First-principles data

With r²SCAN, we obtain for Hg2 Ni3 Sn1 (space group Fmm2, no. 42) a total spin moment per formula unit of 0.00 μB.
With rev-vdW-DF2, we obtain for Ge1 Si1 Y1 (space group Cmcm, no. 63) a total magnetic moment per formula unit of 0.00 μB.
With r²SCAN, we obtain for Ca3P (space group Pnma) a magnetic moment per formula unit of 0.99 μB.
Calculations on K2 Na1 Te4 U1 (space group P2/m, no. 10) with r2SCAN+rVV10 yield a total magnetic moment per formula unit of 0.00 μB.
Calculations on Bi1 Fe1 O3 (space group R3m, no. 160) with PBEsol (remark: other calculations of this phase find no net moment) yield a total magnetic moment of 3.23 μB per formula unit.
With r²SCAN, we obtain for C1 K1 O6 Re1 (space group I-4, no. 82) a total spin moment per formula unit of 0.00 μB.
Calculations on Mn4 O7 (space group P-1, no. 2) with r2SCAN+U yield a magnetic moment of 14.00 μB per formula unit.
Calculations on KLiSiF6 (space group F-43m) with r²SCAN yield a magnetic moment per formula unit of 0.00 μB.
With r2SCAN+rVV10, we obtain for F1 N1 O2 (space group Cmcm, no. 63) a magnetic moment of 0.00 μB per formula unit.
With r²SCAN, we obtain for Fe1 Si64 (space group P-43m, no. 215) a total magnetic moment of 0.00 μB/formula unit.
With r²SCAN, we obtain for Fe2 V1 (space group I4/mmm, no. 139) (remark: doubtful) a net moment per formula unit of 3.37 μB.
With r2SCAN+rVV10, we obtain for V5Ge (space group Cmmm) (remark: the magnetic order is undecided) a net magnetic moment of 0.00 μB per formula unit.